BeB2ON2 (space group P3m1) / r2SCAN meta-GGA / magnetic moment: 0.00 μB/formula unit
Sr4Cr6SO16 (space group C2) / r2SCAN meta-GGA / magnetic moment: 0.00 μB per formula unit
Y5Sn (space group Cmmm) / r2SCAN meta-GGA / magnetic moment per formula unit: 0.00 μB
BaMn2Sb2 (space group I4/mmm) / revPBE (remark: in its own antiferromagnetic order) / net magnetic moment: 0.00 μB per formula unit
Li2Be2AsP (space group P4/nmm) / r2SCAN meta-GGA / net moment m per formula unit: 0.00 Bohr magnetons
hauerite (MnS2) (space group Pa-3) / revTPSS (remark: in its own antiferromagnetic order) / net moment m per formula unit: 0.00 Bohr magnetons
Zn2GaPN4 (space group I-4) / r2SCAN meta-GGA / magnetic moment: 0.00 μB per formula unit
Mn4Fe2Si5Ge (space group Imm2) / GGA-PBEsol (remark: another spin order may be lower) / net moment: 9.53 μB/formula unit